DFT results

compound & symmetry & method & result \\
\hline
BaSrCa2Sb2O & I4mm & r2SCAN+rVV10 and r2SCAN & dominant Raman mode frequency 118 cm⁻¹; Raman peak area percent (strongest line) 33; scattering efficiency per unit path length and solid angle of the strongest Raman peak 430 ×10⁻⁹ per cm per sr; total Raman scattering efficiency 1300 ×10⁻⁹ per cm per sr; average electronic dielectric constant 7.68 \\
K₂AcSbTe₄ & P2/m & r2SCAN+rVV10 shifted to the HSE06 gap & RI (long-wavelength limit) 2.91; clamped-ion dielectric permittivity ε(∞) 8.49; refractive index n (λ = 589 nm) 3.78; optical birefringence (λ → ∞) 0.350; optical anisotropy Δn (589 nm) 0.990; direct absorption edge (α = 1 μm⁻¹) 2.02 eV \\